Ba2AuBi (Fm-3m) by HSE06 hybrid DFT -> calculated energy gap 0.75 eV
eitelite Na<sub>2</sub>Mg(CO<sub>3</sub>)<sub>2</sub> by HSE06 hybrid DFT -> calculated energy gap 6.58 eV
rock-salt RbF by DFT (PBE) -> calculated energy gap 5.50 eV; vs experiment: band gap = 10.3 eV (rock salt, mostly low-temperature values)
monoclinic SiGe<sub>2</sub>Sb<sub>4</sub> (P2<sub>1</sub>/m, no. 11) by rSCAN -> calculated energy gap 0.00 eV
Mg2Sn2SbP3 (C2) by r2SCANh -> calculated energy gap 1.69 eV
sphalerite (ZnS), +1.5% uniaxial strain along [111], other dimensions held by PBE+D3 -> calculated energy gap 2.25 eV; vs experiment: unstrained ZnS (zincblende, F-43m): band gap = 3.54 eV (300 K, direct)
BaGaH4F (R3) by HSE06 hybrid DFT -> calculated energy gap 5.79 eV
HgCl2 (Pnma) by HSE06 hybrid DFT -> calculated energy gap 4.13 eV; vs experiment: band gap = 4.4 eV
orthorhombic RaAgO<sub>2</sub>Br (Cmcm, no. 63) by HSE06 hybrid DFT -> calculated energy gap 2.57 eV
tetragonal LiBSiO<sub>4</sub> (I-4, no. 82), -0.8% biaxial strain in the (001) plane by PBEsol+D3(BJ) -> calculated energy gap 6.56 eV
orthorhombic Cs<sub>2</sub>Po (Pnma, no. 62) by HSE06 hybrid DFT -> calculated energy gap 2.02 eV
orthorhombic MgMn<sub>4</sub>O<sub>8</sub> (Imm2, no. 44) by r2SCAN+U -> calculated energy gap 1.17 eV
Rb3AlO3 (C2/m) by DD-r2SCANH with spin-orbit coupling -> calculated energy gap 6.23 eV
orthorhombic CdHgPBr (Pmm2, no. 25) by r2SCAN meta-GGA -> calculated energy gap 1.17 eV
Pd, +2.4% uniaxial strain along [001], other dimensions held by r2SCAN meta-GGA -> calculated energy gap 0.00 eV; vs experiment: unstrained Pd (Fm-3m): band gap = 0 eV (a metal, no gap)
IF3 (Pnma) by r2SCAN+D4 -> calculated energy gap 2.50 eV
orthorhombic ordered In<sub>0.25</sub>Ga<sub>0.75</sub>As<sub>0.25</sub>P<sub>0.75</sub> (Pmm2, no. 25) by HSE06 hybrid DFT -> calculated energy gap 1.65 eV
YNiSb (F-43m) by DFT (PBEsol) -> calculated energy gap 0.29 eV
tetragonal NaN<sub>3</sub> (I4/mcm, no. 140) by DFT (PBEsol) -> calculated energy gap 3.65 eV
monoclinic Hg(SeCN)<sub>2</sub> (P2<sub>1</sub>/c, no. 14) by HSE06 hybrid DFT -> calculated energy gap 3.18 eV
rhombohedral LiAuCl<sub>2</sub> (R-3m, no. 166) by HSE06+D3 -> calculated energy gap 3.98 eV
tetragonal RbScPb (P4/nmm, no. 129) by HSE06 hybrid DFT -> calculated energy gap 1.14 eV
TaZrGe₂ (R3̄m, #166) by DFT (PBE) -> calculated energy gap 0.00 eV
NaCl-type ZnSe by LAK -> calculated energy gap 0.00 eV; vs experiment: ZnSe (zincblende, F-43m): band gap = 2.67 eV